Computed values

- Cd7S5Se2 [R3m]: Stillinger-Weber (force field) unit cell volume (hexagonal axes, Z = 3) 1076 Å³
- CuRhSnSe4 [Imma]: r2SCAN unit cell volume 608.7 Å³, number of atoms in the cell 28, volume per atom 21.74 Å³
- Na2MgSe2 [C2/m]: HSE06 cell volume (Z = 4) 515.2 Å³, volume per atom 25.76 Å³
- WSn3S5Se3 [Cm]: PBEsol unit cell volume 576.3 Å³, number of atoms in the cell 24
- VMnGaC [P-6m2]: PET-OMat-S (machine-learned potential) cell volume (8 atoms) 92.43 Å³
- Ni3RuSi8 [Pm-3m]: PBEsol cell volume (12 atoms) 161.2 Å³
- CsIn2P [I41/amd]: PBEsol cell volume V 722.8 Å³, number of atoms in the cell 16, volume per atom 45.17 Å³
- γ-CuBr [F-43m]: PBE+D3 volume of the conventional unit cell 182.8 Å³, number of atoms in the cell 8, volume per atom 22.86 Å³
- Ag2GeMoO6 [R3]: r2SCAN volume of the conventional unit cell (hexagonal axes, Z = 3) 375.9 Å³
- RbKO6 [C2/m]: PBEsol unit cell volume 270.9 Å³, number of atoms in the cell 16, volume per atom 16.93 Å³
- vacancy-ordered double perovskite rubidium hexabromostannate [Fm-3m]: rVV10 unit cell volume (Z = 4) 1215 Å³
- Sr2NbSnO6 [C2/m]: SevenNet-l3i5 (machine-learned potential) unit-cell volume (Z = 2) 277.1 Å³
- Sc3RhO [Cmcm]: r2SCAN unit cell volume 321.4 Å³, number of atoms in the cell 20, volume per atom 16.07 Å³
- PrPO4 (praseodymium phosphate) [P21/c]: r²SCAN+rVV10 unit cell volume (Z = 4) 297.1 Å³
- CaCu2Sn2 [C2/m]: HSE12s unit-cell volume 216.4 Å³, number of formula units Z 2
- LiPd5Se [P4/mmm]: r2SCAN unit-cell volume (Z = 1) 108.9 Å³, volume per atom 15.56 Å³